DFT results

Task: estimate the GGA-PBEsol result for FeSi-type PtAl (at 7.5 GPa).
Answer: lowest optical phonon at the zone centre (negative if imaginary) 109.3 cm⁻¹, mean linear thermal expansion coefficient at 300 K 7.606 10⁻⁶/K, mean Grüneisen parameter at 300 K 2.030, heat capacity at constant pressure at 300 K 45.64 J/(mol K) and entropy at 298.15 K 58.68 J/(mol K)

Q: What does GGA-PBEsol give for wurtzite ZnS in P63mc?
A: The lowest optical phonon at the zone centre (negative if imaginary) is 68.38 cm⁻¹, the mean linear thermal expansion coefficient at 300 K is 6.383 10⁻⁶/K, the thermal expansion coefficient across the c axis at 300 K is 6.690 10⁻⁶/K, the thermal expansion coefficient along the c axis at 300 K is 5.770 10⁻⁶/K, the mean Grüneisen parameter at 300 K is 0.780 and the heat capacity at constant pressure at 300 K is 45.14 J/(mol K).
Experiment gives it a linear thermal expansion coefficient of 6.2 10⁻⁶/K (wurtzite 2H, 298 K, average coefficient). Experiment gives ZnS (phase not stated) a Grüneisen parameter of 0.75 (high-temperature value, thermal expansion) and a heat capacity of 47.8 J/(mol K) (300 K).